First-principles data

compound, symmetry, theory, result
Se2Cl, C2/m, HSE06+D3(BJ), unit cell volume (12 atoms) 294.3 Å³
CuZnBS3, C2221, r²SCAN, conventional cell volume (24 atoms) 378.5 Å³
Tl2HgGeS4, I-42m, HSE06+D3, conventional cell volume (Z = 2) 381.0 Å³
CaPd2Au4, I4/mmm, r²SCAN, volume of the conventional unit cell (Z = 2) 259.4 Å³
CuPt-ordered GaAlAs2, -, HSE06, cell volume V (hexagonal axes) 275.2 Å³; number of formula units Z 3; volume per atom 22.93 Å³
La3WN5, I4/mcm, r2SCAN+rVV10, volume of the unit cell 563.0 Å³; number of formula units Z 4
Al4PAs2Sb, P-4m2, HISS, cell volume V 188.0 Å³; number of atoms in the cell 8
Ga2In2B2AsSb5, Pmm2, r²SCAN, unit cell volume 309.3 Å³; number of atoms in the cell 12; volume per atom 25.77 Å³